Calculated properties

formula	space group	method	result
HfTaV2Ge2	P4mm	PET-OMAD-S (machine-learned potential)	unit-cell volume (Z = 1) 92.79 Å³; volume per atom 15.46 Å³
AlIn4P2Sb3	Cm, No. 8	r2SCAN	unit-cell volume 598.0 Å³; number of formula units Z 2
B2NP	R3m	RPBE	unit-cell volume (hexagonal axes, Z = 3) 107.0 Å³; volume per atom 8.917 Å³
La3SSb2	P-3m1, No. 164	HISS	unit-cell volume 189.3 Å³; number of formula units Z 1
FeRh4Ti3	C2/m, No. 12	r2SCAN	unit-cell volume (Z = 2) 228.8 Å³
BiO4Pd2	I41/a, No. 88	PBE	unit-cell volume (28 atoms) 360.1 Å³
AuPt3	Pm-3m, No. 221	WC	unit-cell volume (4 atoms) 62.70 Å³; volume per atom 15.67 Å³
Hf2(CN2)F6	P42/mcm	r2SCANh	unit-cell volume (22 atoms) 343.2 Å³